Computed values

formula; theory; cell volume [Å³]; number of formula units Z
hexagonal K3Sb; DFT (r2SCAN); 344.4; 2